Calculated properties

RhPdSn [Pnma] by DFT-r2SCAN → total spin moment 0.00 μB/formula unit
Tl2MnSiS4 [I-42m] by WC → total spin moment 0.00 μB/formula unit
LiNi2IO6 [R3] by WC → total spin moment 0.00 μB/formula unit
CuSi2P3 [Cmc21] by HSEsol → total spin moment 0.00 μB/formula unit
PbTi2O6 [C2/m] by r2SCAN+U → total spin moment 0.00 μB/formula unit
C2HN3Cl4 [P21/m] by r2SCAN+D3 → total spin moment 0.00 μB/formula unit
ZnInGaS4 [I-4] by DFT-HSE06 → total spin moment 0.00 μB/formula unit
Ba2AlSbO6 [R-3m] by DFT-r2SCAN → total spin moment 0.00 μB/formula unit
TiMnO4 [P21/c] by optB88-vdW → total spin moment 0.00 μB/formula unit
Ba3HfO5 [Amm2] by DFT-r2SCAN → total spin moment 0.00 μB/formula unit
Fe5GaSn2 [I4/mmm] by DFT (LDA) (remark: doubtful: it relaxed to a cell whose proportions differ from the given one's by over 8%; another spin order may be lower) → total spin moment 3.19 μB/formula unit
RuNiPt2 [Fm-3m] by DFT-PBEsol (remark: another spin order may be lower) → total spin moment 1.78 μB/formula unit
Co2CuAl2 [Fmmm] by DFT-PBEsol (remark: another spin order may be lower) → total spin moment 2.29 μB/formula unit
KRuO4 [I41/a] by DFT-r2SCAN → total spin moment 0.00 μB/formula unit
InVSi2S2 [P4mm] by revTPSS (remark: another spin order may be lower) → total spin moment 0.77 μB/formula unit
NbTcB [Pmma] by DFT-r2SCAN → total spin moment 0.00 μB/formula unit
FeO2 [C2/m] by r2SCAN+U+rVV10 → total spin moment 0.00 μB/formula unit
LaAcTc2O10 [P-4m2] by DFT-r2SCAN → total spin moment 0.00 μB/formula unit
Rb8Ba6Lu6PdTe7O42 [R-3] by DFT-r2SCAN → total spin moment 0.00 μB/formula unit
C16H20CoMo6N6O22 [P-1] by r2SCAN+rVV10 → total spin moment 3.00 μB/formula unit
Se2S2Cl2 [C2/c] by r2SCAN+D4 → total spin moment 0.00 μB/formula unit
Ca16N8ClF7 [P-1] by DFT-HSE06 → total spin moment 0.00 μB/formula unit
Hf2TaPbB4 [Immm] by DFT-r2SCAN → total spin moment 0.00 μB/formula unit
ScV2Al20 [Fd-3m] by DFT-r2SCAN → total spin moment 0.00 μB/formula unit
Mn2Co3Zn3 [Pmmm] by DFT-r2SCAN → total spin moment 11.59 μB/formula unit
W5Ge3 [I4/mcm] by DFT-PBEsol → total spin moment 0.00 μB/formula unit
GdH2Br [R-3m] by r2SCAN+rVV10 → total spin moment 0.00 μB/formula unit
CoRu [Pm-3m] by DFT-PBEsol (remark: another spin order may be lower) → total spin moment 1.53 μB/formula unit
FeHfTe [F-43m] by r2SCAN+rVV10 → total spin moment 0.00 μB/formula unit
Ni3CoO4 [R-3m] by DFT-r2SCAN → total spin moment 1.00 μB/formula unit
Co3Mo2Br12 [P31m] by r2SCAN+U+rVV10 → total spin moment 9.00 μB/formula unit
CsPrS2 [R-3m] by DFT-PBEsol (remark: other calculations of this phase find no net moment) → total spin moment 2.0 μB/formula unit